First-principles data

CuInGeS4 in I-4, +2% equibiaxial strain in (100) by GGA-PBEsol => volume 22.2 Å³ per atom
Cs3TaS4 in Pnma by r2SCAN+rVV10 => vibrational free energy (50 K) 25 meV/atom, vibrational free energy (100 K) 17 meV/atom, vibrational free energy (200 K) -12 meV/atom, vibrational free energy (298 K) -51 meV/atom, vibrational free energy (600 K) -216 meV/atom, vibrational free energy (1000 K) -494 meV/atom
BaY2Si2S8 in Cc by r2SCAN meta-GGA => elastic constant (C11) 65.2 GPa, elastic constant (C12) 27.2 GPa, elastic constant (C13) 31.5 GPa, elastic constant (C22) 65.5 GPa, elastic constant (C23) 34.0 GPa, elastic constant (C33) 89.1 GPa
C8H3F2NO in P2_12_12_1 by r2SCAN+rVV10 => electron density of states mass 9.3 m_e, effective density of conduction states at 300 K 7.1e+20 per cm³, distance to the next conduction band 0.00 eV, hole mass 10 m_e, hole density of states mass 7.0 m_e, effective density of valence states at 300 K 4.7e+20 per cm³
Ba2Ca4AlPb in P-1 by r2SCAN+rVV10 (remark: doubtful: it includes the strain energy of another functional's geometry) => energy of mixing from BaCa2Al and BaCa2Pb in the Cmcm structure 1.300 meV/atom
Cd4HgSSe4 in R3m by HSE06 hybrid DFT => lowest optical phonon at the zone centre (negative if imaginary) 22.25 cm⁻¹
HfTaN in P4/nmm by r2SCAN meta-GGA => elongation of the equilibrium shape 1, flatness of the equilibrium shape 1.06, share of the equilibrium shape on its main form of face 43 %, mean surface energy of the equilibrium shape 2.115 J/m², formation energy of a 5 nm particle -0.978 eV per atom, sphericity of the equilibrium shape 0.87
MgHg3SeTe3 in Amm2 by AM05 => energy of formation -0.37 eV per atom